Computed values

tetragonal intermetallic PtIr$_2$Cu (P4/mmm) was studied in r²SCAN, where its cell volume (Z = 1) equals 55.46 Å³ and its volume per atom equals 13.87 Å³.

Within LDA, cubic intermetallic TiAu$_2$Al (Fm$\bar{3}$m) is found to have a cell volume of 254.2 Å³ and a number of atoms in the cell of 16.

Within r2SCAN+U, orthorhombic magnesium nickel oxide (Mg$_2$NiO$_3$) (Immm) is found to have a cell volume of 110.6 Å³ and a number of formula units Z of 2.

Within r²SCAN, tetragonal intermetallic SrCd$_3$Ga (I4mm) is found to have a cell volume of 250.5 Å³ and a number of atoms in the cell of 10.